tetragonal intermetallic Mn2VGa (No. 123) by r²SCAN + SOC -> anisotropy constant K 0.59 MJ/m³, magnetic anisotropy ΔE 0.069 meV per magnetic atom, anisotropy field 1.6 T, magnetic hardness parameter √(K/(μ₀M_s²)) 0.94, upper bound on (BH)_max 168 kJ/m³, spin magnetisation 0.92 T; vs measured: Mn2VGa (L2_1, Fm-3m): saturation moment per atom = 0.415 μB
orthorhombic intermetallic Y2FeIr2 (No. 71) by r²SCAN + SOC -> anisotropy constant K 3.41 MJ/m³, magnetic anisotropy ΔE 2.1 meV per magnetic atom
cubic intermetallic V6FeSn (No. 200) by r²SCAN + SOC -> anisotropy constant K 0.26 MJ/m³, magnetic anisotropy ΔE 0.060 meV per magnetic atom
tetragonal intermetallic MnGa4Al (No. 140) by r²SCAN + SOC -> anisotropy constant K -0.21 MJ/m³, magnetic anisotropy ΔE -0.13 meV per magnetic atom